Formula	Symmetry	Method	Density of electronic states at εF [per eV per atom]
MnSn₂Ti₆	P6̄2m	r2SCAN	0.64
Ag9In2Ga	P4/mmm	r2SCAN	0.32
Pd₇Y	Fm3̄m	r2SCAN	0.90
CoNiTi₄	P4/mcc	r2SCAN	1.15